Simulation summary

When PbSbTe3 (Cm) is calculated with r²SCAN, the cell volume per atom is 34 Å³ per atom.

We ran OFR2 on zinc-blende aluminum phosphide (#216) (+0.5% biaxial strain in the (110) plane) and found that its E_strained − E_unstrained is 0.492 meV atom⁻¹ and its average in-plane stress (tensile positive) is 0.904 GPa.

We ran r2SCAN shifted to the HSE06 gap on Rb3HgF6 (#14) and found that its long-wavelength refractive index is 1.57, its optical dielectric constant is 2.48, its optical constant n at 589 nm is 1.66, its optical anisotropy Δn in the long-wavelength limit is 0.086, its birefringence at a wavelength of 589 nm is 0.107 and its E_onset (direct absorption, α = 1/μm) is 1.58 eV.

When CaMnIn4Se8 (#160) is calculated with r2SCAN+rVV10, the first-neighbor distance r(Mn–Se) is 2.64 Å, the first-neighbor distance r(In–Se) is 2.66 Å and the first-neighbor distance r(Ca–Se) is 2.71 Å.

When Sr2Ru2O7 (Ima2) is calculated with r²SCAN, the bulk modulus is 154 GPa.

We ran r2SCAN+U on NbVO4 (#88) and found that its mean Bader atomic volume of niobium is 8.9 Å^3, its mean Bader atomic volume of vanadium is 8.0 Å^3 and its mean Bader atomic volume of oxygen is 10.9 Å^3.

When electrons in Sr3Y2O6 (I4/mmm) is calculated with HSE06 + spin-orbit coupling, the thermoelectric power at 300 K and a carrier density of 1e+18 cm⁻³ is -377 μV/K, the thermoelectric power at 300 K and a carrier density of 1e+19 cm⁻³ is -188 μV/K and the thermoelectric power at 300 K and a carrier density of 1e+20 cm⁻³ is -56 μV/K.

We ran r²SCAN on ZrAgZn14 (#38) and found that its small-sphere absorption in water over the 400–700 nm range is 8.2 μm²/μm³ and its small-sphere absorption in water over the 700–1350 nm range is 2.8 μm²/μm³.

We ran PET-OMAD-S (machine-learned potential) on LuZrGe4 (#6) and found that its E_f is -0.7 eV atom⁻¹.

We ran WC on S substituting for O (6-fold site) in RbSr2BiO5 (Immm) (1 in 20) and found that its calculated largest spacing between adjacent energy levels near the Fermi level is 1.103 eV and its calculated energy separation between the highest filled and lowest empty states is 1.103 eV.

We ran r²SCAN on CeCuS2 (#14) (at 300 K) and found that its median mean free path (MFP) of heat-conducting phonons is 24 nm, its κ-weighted median phonon speed is 2.4 km/s and its median lifetime of heat-carrying phonons is 7.1 ps.

We ran GGA-PBEsol on YHg2Al2 (#139) and found that its DOS near EF (about ±0.2 eV) is 0.270 states/eV per atom.

When monoclinic copper niobate is calculated with r²SCAN, the DOS effective mass md* of the conduction band is 9.1 m₀, the effective density of states at the conduction band edge at 300 K is 6.8e+20 cm^-3, the spacing of the two lowest conduction bands in the spin channel of the CBM is 0.00 eV, the effective hole mass is 29 m₀, the valence band DOS mass is 17 m₀ and the effective DOS Nv (T = 300 K) is 1.8e+21 cm^-3.

When Mg2RhBi2 (#141) is calculated with r2SCAN+rVV10, the mean ε2 over 800–2500 nm (interband only, no Drude term) is 41.

We ran r²SCAN on HfAg4 (#87) and found that its elastic constant C11 is 156 GPa, its elastic constant C12 is 88.2 GPa, its elastic constant C13 is 116 GPa, its elastic constant C33 is 144 GPa, its elastic constant C44 is 75.5 GPa and its elastic constant C66 is 52.5 GPa.

We ran r²SCAN on Pa2C2S (#15) and found that its magnitude of the Pa spin magnetic moment with spin-orbit coupling is 0.26 μB.

When KDy2Cl7 (#14) is calculated with r2SCAN+rVV10, the elastic constant C44 is 5.6 GPa, the elastic constant C55 is 1.5 GPa, the elastic constant C66 is 11.5 GPa, the elastic constant C15 is -0.1 GPa, the elastic constant C25 is -0.6 GPa and the elastic constant C35 is -2.3 GPa.

When Mg6SnSiNF (#216) (-0.8% uniaxial strain along [111]) is calculated with PET-MAD-S 1.6 (machine-learned potential), the E_strained − E_unstrained is 0.381 meV atom⁻¹ and the applied uniaxial stress (σ > 0 for tension) is -0.917 GPa.

We ran r²SCAN on PrNiGe (#62) and found that its cell volume per atom is 19 Å³ per atom.

We ran r²SCAN on Ag6SeSCl2 (#1) and found that its conduction-band effective mass is 0.26 m₀.

When interstitial Te in Be2TeSe (I-42d) is calculated with HSE, the (+2/+1) double donor level above the valence band is 0.43 eV and the (+2/+1) double donor level below the conduction band is 2.53 eV.

We ran r²SCAN on U2PS (R-3m) and found that its bare Drude plasma energy is 4.19 eV, its lowest unscreened intraband plasma energy over electric-field directions is 4.03 eV, its energy of the lowest plasmon mode is 13.17 eV, its percentage of solar radiation absorbed by an opaque slab is 53 %, its T_vis of a 10 nm film is 52 % and its spectral width of the indefinite-permittivity range is 0.00 eV.

When Mg6GeO8 (#225) is calculated with r²SCAN, the Fröhlich binding energy for holes is 461 meV and the electron Fröhlich polaron binding energy is 148 meV.

When Fr2CrBr4 (I4/mmm) is calculated with r2SCAN+U+rVV10, the magnetic moment is 0.6 μB per atom.

When a NaLiZnO2(100) slab (#12) (15.8 Å film) is calculated with HSE, the calculated band gap Eg is 3.4 eV.

We ran r²SCAN on Sc6Sb2TeSe3 (#12) and found that its E_f is -1.5 eV atom⁻¹.

When fresnoite (Ba2TiSi2O8) is calculated with r²SCAN, the pressure shift rate of the highest-frequency vibrational mode is 6.7 cm-1/GPa, the Grueneisen coefficient of the highest-lying vibrational mode is 0.53, the smallest Gruneisen parameter of phonon modes at 50 cm-1 and above is -0.08 and the B0 is 83 GPa. When it is measured, the bulk modulus is 77.6 GPa (fresnoite, 298 K, adiabatic).

We ran r2SCAN+rVV10 with independent particles and HSE06's gap, where absorption reaches 1 per μm on tricalcium aluminate (#166) (remark: by direct transitions alone, 0.58 eV above the indirect gap) and found that its photon energy at which the absorption coefficient reaches 1 μm⁻¹ is 5.29 eV.

When a Lu2AgGa3(01-13) slab (#156) is calculated with r²SCAN, the specific surface energy is 1.4 J m⁻².

We ran PBEsol+U on V3MoO6 (#146) (remark: without LO-TO splitting) and found that its ω_max(Γ) is 651 cm⁻¹.

When InGa2AlO6 (#51) is calculated with r²SCAN, the cell volume per atom is 10 Å³ per atom.

We ran r²SCAN on CuAgAu2 (P4/mmm) and found that its magnetic moment is 0.0 μB per atom.